{"formula": "delta-GaSe", "sg": "P63mc", "xc": "r²SCAN", "remark": "signs depend on the cell's orientation", "frequency-doubling coefficient d33 [pm/V]": -0.80, "frequency-doubling coefficient d31 [pm/V]": -0.66}
{"formula": "TlLa2AgS4", "sg": "#63", "xc": "r2SCAN+rVV10", "number of electrons in occupied 4f states per La atom": 0.2, "barycentre of the filled part of the La 4f band referenced to the valence band edge E_v [eV]": -1.55, "number of electrons in occupied 3p states per S atom": 4.7, "barycentre of the filled part of the S 3p band referenced to the valence band edge E_v [eV]": -2.20}
{"formula": "MnPt4Cu4", "sg": "#139", "xc": "r²SCAN", "interband ε_2 at 0.5 eV": 50, "interband ε_2 at 0.75 eV": 37, "interband ε_2 at 1 eV": 35, "interband ε_2 at 1.25 eV": 29, "interband ε_2 at 1.5 eV": 28, "interband ε_2 at 2 eV": 21}
{"formula": "Mg8Au2Sn", "sg": "#8", "xc": "r²SCAN", "ε_1 at 633 nm": -15, "absorptive part ε_2 of the complex permittivity for 633 nm light": 29}
{"formula": "CdI3", "sg": "#5", "xc": "r2SCAN+rVV10", "G-modulus [GPa]": 5.0, "E [GPa]": 12.9, "Poisson's ratio (μ)": 0.29, "crystal density [g/cm³]": 4.99, "hydrostatic bulk modulus [GPa]": 9.5, "universal anisotropy factor A_U": 4.4}
{"formula": "Mn5Ge3B", "sg": "#193", "xc": "r²SCAN", "bulk modulus K [GPa]": 136}
{"formula": "Ni3Mo2O8(SeO3)", "sg": "#2", "xc": "r2SCAN+U", "stiffness coefficient c45 [GPa]": 2.5, "stiffness coefficient c46 [GPa]": 3.4, "stiffness coefficient c56 [GPa]": 4.5}
{"formula": "sodium indate (NaInO2)", "sg": "#166", "xc": "strained cells' levels (r2SCAN, without spin-orbit coupling)", "hole deformation potential [eV]": 1.9}
{"formula": "Sr2La10Ga10HfSiO36", "sg": "#143", "xc": "r²SCAN", "heat of formation [eV atom⁻¹]": -3.03}
{"formula": "Mo2IrPt", "sg": "Pmm2", "xc": "r²SCAN", "bulk modulus K [GPa]": 316}
{"formula": "BiNbO4", "sg": "Pnna", "xc": "r²SCAN", "maximum phonon frequency [1/cm]": 882, "centroid of the phonon DOS [1/cm]": 331, "first-moment Debye temperature [K]": 635, "width of the largest phonon bandgap [1/cm]": 0, "zero-point energy [meV/atom]": 61.5, "specific heat at constant volume at 298 K [J g⁻¹ K⁻¹]": 0.322}
{"formula": "CsHI6", "sg": "#2", "xc": "r2SCAN+rVV10", "E above hull [meV/atom]": 59, "E_coh per atom [eV atom⁻¹]": 1.90, "crystal density [g/cm³]": 4.09, "formation energy with SOC [eV atom⁻¹]": -0.415}
{"formula": "K2Ca2AsP", "sg": "P4mm", "xc": "r2SCAN+rVV10 shifted to the HSE06 gap", "index of refraction at 589 nm for light polarized perpendicular to the c-axis": 2.64, "refractive index along the c axis at 589 nm": 2.60}
{"formula": "a-Zr70Al30", "xc": "r²SCAN", "remark": "a learned potential made the glass", "mass per unit volume [g/cm³]": 5.646, "average atomic coordination": 12.083, "average nearest-neighbor bond length [Å]": 3.098, "ΔE_f [eV atom⁻¹]": -0.186}
{"formula": "1L-PtSSe/1L-WSTe", "xc": "r2SCAN+rVV10", "interlayer binding energy [meV Å⁻²]": 16.3, "interlayer distance [Å]": 3.74, "interfacial dipole [eV]": 0.143}
{"formula": "Ca3NiGa3Si2", "sg": "#189", "xc": "r²SCAN", "bulk modulus K [GPa]": 70}
{"formula": "BaIn2As2", "sg": "P2/m", "xc": "r2SCAN+rVV10 shifted to the HSE06 gap", "computed energy difference ΔE (absorption onset minus band gap) [eV]": 0.35, "direct-transition absorption onset at α = 10 × 10⁴ cm⁻¹ [eV]": 1.99, "direct absorption coefficient at 589 nm [per μm]": 14, "maximum theoretical PV efficiency for a 0.5-micrometer-thick absorber (direct absorption only) [%]": 18.6}
{"formula": "La5NSe4", "sg": "#139", "xc": "r2SCAN+rVV10", "average Bader charge of La [e]": 1.54, "average Bader charge of N [e]": -1.85, "average Bader charge of Se [e]": -1.47}
{"formula": "Ba2HgSe2", "sg": "#63", "xc": "r²SCAN", "computed band gap [eV]": 1.25}
{"formula": "titanium triselenide (TiSe3)", "sg": "#11", "xc": "r2SCAN+rVV10", "one-dimensional rms displacement of Ti atoms at 298 K [Å]": 0.089, "one-dimensional rms displacement of Se atoms at 298 K [Å]": 0.106}
{"formula": "BaCuMnS3", "sg": "#63", "xc": "r²SCAN", "avg. Bader vol. (Ba) [Å³]": 25.1, "avg. Bader vol. (Cu) [Å³]": 11.9, "avg. Bader vol. (Mn) [Å³]": 10.9, "avg. Bader vol. (S) [Å³]": 25.2}
{"formula": "Li5ReO6", "sg": "#12", "case": "S incorporated on the O sublattice (SO), 4i site at (0.27, 0, 0.73), under the growth conditions most favorable for the defect", "xc": "r2SCAN with HSE06 band edges", "remark": "further charges may be stable", "formation energy in the +4 charge state with the Fermi level at the valence band maximum [eV]": -6.60, "formation energy in the +3 charge state with the Fermi level at the valence band maximum [eV]": -3.66, "formation energy in the +2 charge state with the Fermi level at the valence band maximum [eV]": -2.32, "formation energy in the +1 charge state with the Fermi level at the valence band maximum [eV]": 0.48, "formation energy in the 0 charge state with the Fermi level at the valence band maximum [eV]": 2.33, "formation energy in the -1 charge state with the Fermi level at the valence band maximum [eV]": 6.04}
{"formula": "Ta3Ni4", "sg": "#139", "case": "uniaxial strain ∥ [100]: -2%", "xc": "DFT-LDA", "density of states within about 0.2 eV of the Fermi energy [states/eV per atom]": 0.530}
{"formula": "InSe3", "sg": "#1", "case": "at 300 kelvin", "xc": "r2SCAN+rVV10", "a-axis lattice thermal conductivity [W m-1 K-1]": 2.0, "κ_L along b [W m-1 K-1]": 0.60, "κ_ph ∥ c [W m-1 K-1]": 0.87}
{"formula": "Th3Hg2C", "sg": "#59", "xc": "isotropic Eliashberg theory in PBEsol", "superconducting transition temperature from isotropic Eliashberg theory [K]": 0.6}
{"formula": "Li3Sc3TiSe8", "sg": "#166", "xc": "r²SCAN", "principal component of the electric field gradient at the lithium site [×10²¹ V/m²]": 0.006, "EFG asymmetry (Li)": 0.81, "absolute value of eQV_zz/h at the lithium nucleus [MHz]": 0.0062, "max. NQR freq. (Li) [MHz]": 0.0034, "principal component of the electric field gradient at the scandium site [×10²¹ V/m²]": -0.33, "EFG asymmetry (Sc)": 0.15}
{"formula": "Ta2GaC", "sg": "#160", "xc": "PBEsol+SOC", "density of states within about 0.4 eV of the Fermi energy [states/eV per atom]": 0.318}
{"formula": "Ba2TeSe", "sg": "R-3m", "case": "(21-34) surface, ending in Ba2TeSe over Ba2TeSe, from the bulk band edges", "xc": "r2SCAN+rVV10", "surface EA [eV]": 2.52}
{"formula": "Ti4FeSb2", "sg": "I4/mcm", "xc": "r²SCAN", "average Bader charge of Ti [e]": 1.11, "average Bader charge of Fe [e]": -1.69, "average Bader charge of Sb [e]": -1.38}
{"formula": "Ba5In4Sb6", "sg": "#59", "xc": "r2SCAN+rVV10 shifted to the HSE06 gap", "refractive index n along [100] at λ = 589 nm": 4.52, "refractive index n_b at 589 nm": 3.51, "refractive index along the c axis at 589 nm": 4.61}
{"formula": "Hg2OCl", "sg": "#15", "case": "holes in the valence band", "xc": "HSE06+SOC", "thermopower S with 1e+18 carriers/cm³ at 300 K [μV/K]": 588, "thermopower S with 1e+19 carriers/cm³ at 300 K [μV/K]": 391, "thermopower S with 1e+20 carriers/cm³ at 300 K [μV/K]": 208, "thermopower S with 1e+21 carriers/cm³ at 300 K [μV/K]": 75}
{"formula": "Zr3CoIr", "sg": "#12", "xc": "r²SCAN", "heat of formation [eV atom⁻¹]": -0.44}